cubic perovskite caesium magnesium fluoride | r²SCAN+rVV10 | volume of the unit cell (Z = 1) 72.55 Å³
SrSn2Sb in P4/mmm, No. 123 | r²SCAN+rVV10 | volume of the unit cell (Z = 1) 113.3 Å³
L12 ZnPt3 in Pm-3m | r²SCAN+rVV10 | volume of the unit cell 58.40 Å³ | number of atoms in the cell 4
TlLaSe2 in R-3m, No. 166 | DFT (r2SCAN) | volume of the unit cell (hexagonal axes) 388.8 Å³ | number of formula units Z 3
IrCuAl2 in Cmme | optB88-vdW | volume of the unit cell 221.1 Å³ | number of atoms in the cell 16
Ir2P3N in P21, No. 4 | DFT (PBEsol) | volume of the unit cell 163.9 Å³ | number of formula units Z 2 | volume per atom 13.66 Å³
BaPb2S3 in P-3m1, No. 164 | r²SCAN+rVV10 | volume of the unit cell 169.8 Å³ | number of atoms in the cell 6 | volume per atom 28.30 Å³
Mg3Cu3S4Te2 in P3m1, No. 156 | r²SCAN+SOC | volume of the unit cell 270.0 Å³ | number of formula units Z 1 | volume per atom 22.50 Å³
ScGaS3 in P21/m | HSE06+D3 | volume of the unit cell 230.0 Å³ | number of formula units Z 2 | volume per atom 23.00 Å³
HfW2TiO8 in P2/m, No. 10 | PET-OMat-S (machine-learned potential) (remark: doubtful: it relaxed to a cell whose proportions differ from the given one's by over 8%) | volume of the unit cell 144.6 Å³ | number of atoms in the cell 12
VCoB4 in P6/mmm, No. 191 | DFT (r2SCAN) | volume of the unit cell (6 atoms) 44.70 Å³
InB3N4 in Cm, No. 8 | r²SCAN+rVV10 | volume of the unit cell 161.8 Å³ | number of atoms in the cell 16 | volume per atom 10.11 Å³
PbHg3S2Te2 in Amm2 | r²SCANh | volume of the unit cell (Z = 2) 494.0 Å³
MnHf2O5 in Cmcm, No. 63 | hybrid DFT (HSE06) | volume of the unit cell (32 atoms) 440.0 Å³
SnGe in F-43m | DFT (PBEsol) | volume of the unit cell 228.0 Å³ | number of atoms in the cell 8
Zn2SnSiAs4 in I-42m, No. 121 | PET-OMat-S (machine-learned potential) | volume of the unit cell (16 atoms) 386.6 Å³
V3Mo2B6 in Cmmm | DFT (r2SCAN) | volume of the unit cell 201.3 Å³ | number of formula units Z 2
Ti2Co4CuRh in P4/mmm, No. 123 | DFT (r2SCAN) (remark: doubtful) | volume of the unit cell 195.0 Å³ | number of atoms in the cell 16 | volume per atom 12.19 Å³
K2ThSnSe4 in P2/m, No. 10 | rev-vdW-DF2 | volume of the unit cell 247.4 Å³ | number of atoms in the cell 8
ordered MgSe0.125Te0.875 in Pmm2, No. 25 | HISS | volume of the unit cell 520.7 Å³ | number of atoms in the cell 16
K2ClBr in P4/mmm, No. 123 | SevenNet-0+D3(BJ) (machine-learned potential) | volume of the unit cell 132.2 Å³ | number of formula units Z 1
Ti7B10N2 in P-6m2, No. 187 | DFT (r2SCAN) | volume of the unit cell 165.9 Å³ | number of formula units Z 1
K3PdH5 in P4/mbm, No. 127 | DFT (r2SCAN) | volume of the unit cell 311.9 Å³ | number of formula units Z 2
hexagonal antiperovskite Ba3NSb | DFT (r2SCAN) | volume of the unit cell (10 atoms) 333.1 Å³ | volume per atom 33.31 Å³
BaMgGe in P4/nmm, No. 129 | DFT (PBE) | volume of the unit cell (Z = 2) 175.0 Å³
RbGaSi2S6 in P1 | DFT (r2SCAN) | volume of the unit cell 236.9 Å³ | number of atoms in the cell 10
Ca2C6P in R-3m, No. 166 | r²SCAN+rVV10 | volume of the unit cell (hexagonal axes) 738.2 Å³ | number of formula units Z 6
La2Ni2Al3 in C2/m, No. 12 | DFT (r2SCAN) | volume of the unit cell 277.1 Å³ | number of atoms in the cell 14
Cu5AgZnO8 in Immm, No. 71 | MACE-MPA-0 (machine-learned potential) | volume of the unit cell 399.2 Å³ | number of atoms in the cell 30 | volume per atom 13.31 Å³
ScInSe2Te in R3m, No. 160 | PBE+D3(BJ) | volume of the unit cell (hexagonal axes, Z = 3) 393.9 Å³
NbMoTe4 in P-6m2, No. 187 | rev-vdW-DF2 | volume of the unit cell (Z = 1) 155.4 Å³
ReCoB in Pnma, No. 62 | DFT (r2SCAN) | volume of the unit cell 117.2 Å³ | number of formula units Z 4 | volume per atom 9.770 Å³